DFT results

formula  space group  theory  N(E$_F$) [per eV per atom]
BaPtAl2  R-3m  DFT-r2SCAN  0.55
In$_3$Y$_3$Zn  C2/m  DFT-r2SCAN  0.47
CaSbY  I4/mmm  r²SCAN+rVV10  0.54
B$_2$Fe$_6$Ga  Immm  DFT-r2SCAN  0.47
FeNi$_6$W$_2$  C2/m  DFT-r2SCAN  0.86
LiSb$_2$Se$_6$Tl$_3$  C2/m  r²SCAN+rVV10  0.39
Rh$_5$W  Amm2  DFT-r2SCAN  0.95
Br$_2$F$_2$Fe  Cmmm  r²SCAN+U+rVV10  0.12